Computed values

r2SCAN+rVV10 predicts that Tl$_{2}$CeBiS$_{4}$ (P2/m) has a distance between the nearest bismuth and sulfur atoms of 2.84 Å, a distance between the nearest cerium and sulfur atoms of 2.85 Å and a distance between the nearest thallium and sulfur atoms of 3.21 Å.

r²SCAN predicts that Hf5Ru4Cu (P4/mmm) has a distance between the nearest hafnium and ruthenium atoms of 2.79 Å and a distance between the nearest hafnium and copper atoms of 2.81 Å.

r²SCAN gives YFe$_{5}$B$_{2}$ (Immm) a distance between the nearest iron and boron atoms of 2.17 Å and a distance between the nearest yttrium and boron atoms of 2.73 Å.

r²SCAN gives Cd$_{3}$SiO$_{5}$ (P4/nmm) a distance between the nearest silicon and oxygen atoms of 1.63 Å and a distance between the nearest cadmium and oxygen atoms of 2.14 Å.

r²SCAN predicts that Ba$_{2}$PoO$_{5}$ (C2/c) has a distance between the nearest polonium and oxygen atoms of 2.01 Å and a distance between the nearest barium and oxygen atoms of 2.63 Å.

r²SCAN gives Sc$_{2}$NiGeSi (C2/m) a distance between the nearest nickel and silicon atoms of 2.28 Å, a distance between the nearest nickel and germanium atoms of 2.45 Å, a distance between the nearest scandium and germanium atoms of 2.73 Å and a distance between the nearest scandium and silicon atoms of 2.76 Å.

r²SCAN predicts that Cr$_{2}$Os$_{3}$Ir$_{3}$ (Pm) has a distance between the nearest chromium and iridium atoms of 2.62 Å, a distance between the nearest chromium and osmium atoms of 2.62 Å and a shortest Os–Os bond length of 2.63 Å.

r²SCAN predicts that Ba2Pt5Si (I4mm) has a distance between the nearest platinum and silicon atoms of 2.36 Å and a distance between the nearest barium and platinum atoms of 3.00 Å.

r2SCAN+U predicts that NiInTeO$_{6}$ (P4$_{2}$nm) has a distance between the nearest tellurium and oxygen atoms of 1.89 Å, a distance between the nearest nickel and oxygen atoms of 1.92 Å and a distance between the nearest indium and oxygen atoms of 2.10 Å.

r2SCAN+rVV10 predicts that C$_{30}$H$_{30}$N$_{4}$O$_{8}$ (P$\bar{1}$) has a distance between the nearest hydrogen and oxygen atoms of 0.99 Å, a distance between the nearest carbon and hydrogen atoms of 1.08 Å, a distance between the nearest carbon and oxygen atoms of 1.23 Å, a distance between the nearest carbon and nitrogen atoms of 1.33 Å and a shortest C–C bond length of 1.37 Å.

r²SCAN gives Y2Rh4Ga3Al (P-4m2) a distance between the nearest rhodium and gallium atoms of 2.43 Å, a distance between the nearest rhodium and aluminum atoms of 2.47 Å and a distance between the nearest yttrium and rhodium atoms of 3.15 Å.

r²SCAN predicts that BaNb10SiO19 (P63) has a distance between the nearest silicon and oxygen atoms of 1.62 Å, a distance between the nearest niobium and oxygen atoms of 1.96 Å and a distance between the nearest barium and oxygen atoms of 2.82 Å.

r²SCAN predicts that TiCoIrAl (F$\bar{4}$3m) has a distance between the nearest cobalt and aluminum atoms of 2.59 Å, a distance between the nearest titanium and cobalt atoms of 2.59 Å and a distance between the nearest titanium and iridium atoms of 2.59 Å.

r²SCAN predicts that TcO(SO4) (C2/c) has a distance between the nearest sulfur and oxygen atoms of 1.45 Å and a distance between the nearest technetium and oxygen atoms of 1.82 Å.

r²SCAN gives AuSc$_{3}$O$_{6}$ (P$\bar{1}$) a distance between the nearest gold and oxygen atoms of 1.99 Å and a distance between the nearest scandium and oxygen atoms of 2.07 Å.

r²SCAN predicts that PtCu$_{4}$Au (Immm) has a shortest Cu–Cu bond length of 2.39 Å and a distance between the nearest platinum and gold atoms of 2.69 Å.

r2SCAN+rVV10 gives Ba2CaTe2 (P4/mbm) a distance between the nearest calcium and tellurium atoms of 3.36 Å and a distance between the nearest barium and tellurium atoms of 3.40 Å.

r2SCAN+U predicts that Cu2MgMn4(PO4)6 (C2) has a distance between the nearest phosphorus and oxygen atoms of 1.50 Å, a distance between the nearest manganese and oxygen atoms of 1.86 Å, a distance between the nearest copper and oxygen atoms of 1.91 Å and a distance between the nearest magnesium and oxygen atoms of 1.99 Å.

r²SCAN predicts that Pd$_{6}$CuSb$_{2}$ (C2/m) has a distance between the nearest palladium and copper atoms of 2.62 Å and a distance between the nearest palladium and antimony atoms of 2.67 Å.

r²SCAN gives Sc2Pd2Ga3 (C2/m) a shortest Ga–Ga bond length of 2.54 Å, a distance between the nearest palladium and gallium atoms of 2.54 Å and a distance between the nearest scandium and palladium atoms of 2.81 Å.

r²SCAN gives Nb8Pt (I4/mmm) a shortest Nb–Nb bond length of 2.83 Å and a distance between the nearest niobium and platinum atoms of 2.84 Å.

r²SCAN predicts that SrLa12Co6 (Im-3) has a shortest Co–Co bond length of 2.30 Å, a distance between the nearest lanthanum and cobalt atoms of 2.71 Å and a distance between the nearest strontium and lanthanum atoms of 3.93 Å.

r2SCAN+U gives Na$_{2}$PbNpF$_{8}$ (Pmmm) a distance between the nearest neptunium and fluorine atoms of 2.21 Å, a distance between the nearest sodium and fluorine atoms of 2.30 Å and a distance between the nearest lead and fluorine atoms of 2.45 Å.

r²SCAN predicts that Mn$_{2}$Pd$_{5}$Zn (Pbam) has a distance between the nearest palladium and zinc atoms of 2.58 Å and a distance between the nearest manganese and palladium atoms of 2.67 Å.

r²SCAN gives V2MnPd6 (C2/m) a distance between the nearest manganese and palladium atoms of 2.65 Å and a distance between the nearest vanadium and palladium atoms of 2.67 Å.

r²SCAN predicts that NiAg$_{2}$Zn$_{3}$ (Cmmm) has a distance between the nearest nickel and zinc atoms of 2.49 Å and a distance between the nearest silver and zinc atoms of 2.59 Å.

r2SCAN+rVV10 predicts that NaPb2LaBr8 (P2/m) has a distance between the nearest lead and bromine atoms of 2.93 Å, a distance between the nearest lanthanum and bromine atoms of 2.94 Å and a distance between the nearest sodium and bromine atoms of 2.96 Å.

r²SCAN gives Li$_{11}$TiP$_{5}$ (Cm) a distance between the nearest titanium and phosphorus atoms of 2.33 Å, a distance between the nearest lithium and phosphorus atoms of 2.43 Å and a shortest Li–Li bond length of 2.49 Å.

r2SCAN+U gives Ni$_{2}$Mo$_{3}$O$_{8}$ (P6$_{3}$mc) a distance between the nearest molybdenum and oxygen atoms of 1.95 Å and a distance between the nearest nickel and oxygen atoms of 1.96 Å.

r²SCAN predicts that Y2Rh2Sn3 (C2/m) has a distance between the nearest rhodium and tin atoms of 2.68 Å and a distance between the nearest yttrium and rhodium atoms of 3.04 Å.

r2SCAN+rVV10 gives C$_{26}$H$_{28}$O$_{2}$S$_{4}$ (P$\bar{1}$) a distance between the nearest carbon and hydrogen atoms of 1.08 Å, a distance between the nearest carbon and oxygen atoms of 1.21 Å, a shortest C–C bond length of 1.38 Å and a distance between the nearest carbon and sulfur atoms of 1.72 Å.

r²SCAN gives La$_{2}$Pd$_{4}$CuGa$_{3}$ (P$\bar{4}$m2) a distance between the nearest palladium and gallium atoms of 2.50 Å, a distance between the nearest palladium and copper atoms of 2.55 Å and a distance between the nearest lanthanum and palladium atoms of 3.30 Å.